Simulation summary

Sr2Ti3O8 (space group C2/m) / DFT (r2SCAN) / volume of the unit cell: 346.1 Å³ / number of formula units Z: 2
Ti₂Cu₃Al (space group P6₃/mmc) / MACE-MPA-0 (machine-learned potential) / volume of the conventional unit cell: 170.4 Å³ / number of atoms in the cell: 12
Ti2Fe2Co2InGa (space group P-4m2) / DFT (r2SCAN) / unit-cell volume: 107.5 Å³ / number of formula units Z: 1
Ba₂LaTaO₆ (space group P2₁/c) / DFT (r2SCAN) / volume of the unit cell (20 atoms): 323.8 Å³
AlSn (space group P-6m2) / DFT-PBEsol / unit cell volume: 131.3 Å³ / number of formula units Z: 3
Ge₂Si (space group Fm-3m) / DFT-PBE / unit-cell volume (Z = 4): 240.5 Å³ / volume per atom: 20.04 Å³
WO₂Br₂ (space group Cc) / r2SCAN+D4 / cell volume V: 449.2 Å³ / number of formula units Z: 4
PbGe7 (space group P3m1) / DFT-PBEsol / unit cell volume (8 atoms): 199.2 Å³
HfZrNb₃N₅ (space group Imm2) / DFT-PBE / unit cell volume (20 atoms): 224.6 Å³
ZnNiP (space group I4/mmm) / DFT (LDA) / unit cell volume: 149.4 Å³ / number of atoms in the cell: 12
InSn2ICl4 (space group I4/mcm) / DFT (r2SCAN) / volume of the unit cell (32 atoms): 1073 Å³
NbGeSiO6 (space group P2) / MACE-MPA-0 (machine-learned potential) (remark: doubtful: it relaxed to a cell whose proportions differ from the given one's by over 8%) / cell volume (Z = 1): 160.2 Å³